Simulation summary

| Crystal | Space group | Case | Method | Calculated energy band gap [eV] |
|---|---|---|---|---|
| trigonal ZrPt4S5Se5 | P3m1, no. 156 | - | rVV10 | 0.00 |
| Na2AcNpO6 | P21/c | - | HSE06 hybrid DFT | 3.12 |
| orthorhombic CdSr3O4 | Cmmm, no. 65 | - | r2SCAN meta-GGA | 2.70 |
| rhombohedral HfZnO3 | R-3, no. 148 | lattice fixed to that of ZnTiO3 | WC | 4.28 |